formula & space group & method & remark & net magnetic moment [μB/formula unit] \\
\hline
trigonal Ag5Tl2O6 & P-31m, trigonal & r2SCAN & - & 0.00 \\
orthorhombic InSr & Fdd2, orthorhombic & r2SCAN & - & 0.00 \\
rhombohedral PaSiBr & R-3m, rhombohedral & r2SCAN+rVV10 & - & 1.07 \\
tetragonal ZrTi2PbO6 & P4/mmm, tetragonal & PBE+rVV10L & another spin order may be lower & 1.39 \\
tetragonal PtPd2F6 & P4_2/mnm, tetragonal & r2SCAN & - & 0.00 \\
hexagonal BaNdO4B & P-62m, hexagonal & PBE0 & 4f moments left out & 0.00 \\
orthorhombic CaB2H8 & Fddd, orthorhombic & r2SCAN & - & 0.00 \\
Th3P4-type U3As4 & - & r2SCAN & - & 6.00 \\
rhombohedral Ni19Li2Si6O32 & R3m, rhombohedral & r2SCAN & - & 2.00 \\
monoclinic V6Sr2O13 & Cm, monoclinic & PBE+U & another spin order may be lower & 8.00 \\
orthorhombic Hf24LiSi15 & Imm2, orthorhombic & r2SCAN & - & 0.00 \\
NbTcCl6 & C2 & r2SCAN+rVV10 & - & 0.00 \\